Simulation summary

compound, space group, method, electric field gradient Vzz at Se [×10²¹ V/m²], quadrupole asymmetry parameter for selenium
Y₂MgSe, "R3̄m, no. 166", r²SCAN+rVV10, 1.87, 0.00